DFT-PBEsol predicts that rhombohedral ordered In$_{0.6}$Al$_{0.4}$P$_{0.6}$Sb$_{0.4}$ (space group R3m) (constrained to the In$_3$Al$_2$As$_3$Sb$_2$ lattice) has a lowest optical phonon at the zone centre (negative if imaginary) of 31.71 cm⁻¹.